crystal & space group & case & method & remark & result \\
\hline
C$_{22}$H$_{24}$N$_{2}$O$_{18}$ & P$\bar{1}$, no. 2 & - & r²SCAN+rVV10 & - & mean electron effective mass 4.50 electron masses \\
CrRh$_{3}$ & Pm$\bar{3}$m, no. 221 & (110) surface plane, top layer a half layer of Rh, then CrRh & r2SCAN & - & moment within spheres of topmost atoms (Cr) 3.06 μB \\
HfTiRu2 & P4/mmm & (212) surface & r2SCAN & - & surface energy 2.8 J/m² \\
Ag2GaAlS4 & I-4 & - & r2SCAN & signs depend on the cell's orientation & piezoelectric stress coefficient (e14) 0.32 C/m²; piezoelectric stress coefficient (e15) 0.01 C/m²; piezoelectric stress coefficient (e31) 0.01 C/m²; piezoelectric stress coefficient (e36) 0.15 C/m² \\
Hf$_{2}$Mn$_{3}$Ni & R$\bar{3}$m, no. 166 & - & r2SCAN & - & volume 15 Å³ per atom \\
Pd$_{4}$Au$_{3}$Zn & I4/mmm, no. 139 & - & r2SCAN & - & mean interband ε2 from 800 to 2500 nm 37 \\
C8H4Br6 & C2/c & - & r²SCAN+rVV10 & - & formation energy 0.1 eV per atom \\
BaCu2F8 & C2 & - & r2SCAN & - & shear modulus 16.4 GPa; Young's modulus 41.9 GPa; Poisson ratio 0.27; density 4.20 g/cm³; hydrostatic bulk modulus 29.1 GPa; universal anisotropy index 1.3 \\
MoCoSr2O6 & No. 12 & - & r²SCAN+U & - & percent change of axes for 1 percent of volume (a) 0.35; percent change of axes for 1 percent of volume (b) 0.35; percent change of axes for 1 percent of volume (c) 0.28 \\
orthorhombic disilicon dinitride oxide & - & H$_{i}$ migration, q = -1 & CCSD(T) embedded in RPA+ & this method missed its lab check & migration barrier (along [0 1 0]) 0.95 eV \\
CrRh$_{4}$ZnGa$_{2}$ & P4/mmm, no. 123 & - & r2SCAN & - & states at the Fermi level per eV per atom of its element (Cr 3d) 1.46; states at the Fermi level per eV per atom of its element (Rh 4d) 0.78; states at the Fermi level per eV per atom of its element (Zn 3d) 0.009; states at the Fermi level per eV per atom of its element (Ga 4s) 0.020; states at the Fermi level per eV per atom of its element (Ga 4p) 0.11 \\
Ag2ZnSnS2Te2 & Ama2 & - & r2SCAN & - & density of states within about 0.4 eV of the Fermi level 0.321 states/eV per atom \\